DFT results

monoclinic ZnSb2O6 (zinc antimonate) [C2/m] was studied in DFT-HSE06, where its smallest first-neighbour distance of zinc equals 2.051 Å and its longest Zn–X distance (X = first-shell neighbor) equals 2.051 Å.